| formula | space group | theory | E_coh with spin-orbit coupling [eV atom⁻¹] |
|---|---|---|---|
| orthorhombic Ca2LaN4Ta | Pmn21 | r2SCAN | 5.83 |
| tetragonal C2H12Cl4N4O2OsS2 | P-4 | r2SCAN+rVV10 | 3.83 |
| monoclinic Ca2Li3O6Ta | C2/m | r2SCAN | 5.63 |
| tetragonal zinc tantalate (ZnTa2O6) | P42/mnm | r2SCAN | 6.51 |
| monoclinic HfF4·3H2O | P21/c | r2SCAN+rVV10 | 4.49 |
| Ca3La2Pt2 | C2/m | r2SCAN | 4.16 |
| W3(PO4)2(P2O7)3 | P-3c1 | r2SCAN+rVV10 | 5.54 |
| WNi14Al | P4/mmm | r2SCAN | 4.79 |
| PtP2S6 | C2 | r2SCAN+rVV10 | 3.74 |
| rhombohedral IrLa2MgO6 | R-3 | r2SCAN | 6.07 |
| monoclinic Ca2K2O6W | C2/m | r2SCAN | 5.40 |